{"compound": "CrO6Sc3", "space_group": "R-3, rhombohedral", "method": "HSEsol", "local spin moment on Cr [Bohr magnetons]": 2.45}